Simulation summary

PBEsol gives LaHgSi (space group P63/mmc) a unit cell volume (6 atoms) of 143.8 Å³.

r2SCAN predicts that Ni<sub>6</sub>GaGe<sub>2</sub>Sb (space group P2<sub>1</sub>/c) has a unit cell volume (40 atoms) of 526.4 Å³.

mBEEF gives Hf2S3 (space group C2/m) a unit cell volume (Z = 4) of 390.7 Å³.

r2SCAN predicts that Sc2IrSi2 (space group C2/m) has a unit cell volume (Z = 4) of 340.8 Å³.